Simulation summary

Be2SnSiN4 in Aem2 by SevenNet-0+D3(BJ) (machine-learned potential) → unit cell volume 305.1 Å³, number of formula units Z 4, volume per atom 9.536 Å³
cubic Ga4N3P in P-43m by optB88-vdW → unit cell volume 110.0 Å³, number of formula units Z 1